DFT results

InGeTe in R-3m | r2SCAN+rVV10 | cell volume (hexagonal axes) 559.8 Å³ | number of atoms in the cell 18